Simulation summary

Calculations on Zr₃Ta₅N₈ (Amm2, No. 38) with MACE-MPA-0 (machine-learned potential) (remark: without LO-TO splitting) yield a highest phonon wavenumber at q = 0 (without LO–TO splitting) of 650 cm⁻¹.